Calculated properties

[DFT-r2SCAN] Pt2Al3 with 1 of 12 Al atoms replaced by Sb (remark: it fails the test of stability): excess volume relative to the pure elements = -0.434 %, formation enthalpy = -0.971 eV/atom, energy above competing phases = 0.073 eV/atom
[DFT-r2SCAN] AgAl with 2 of 10 Ag atoms replaced by Cu (remark: it fails the test of stability): excess volume relative to the pure elements = -0.407 %, formation enthalpy = -0.0120 eV/atom, energy above competing phases = 0.055 eV/atom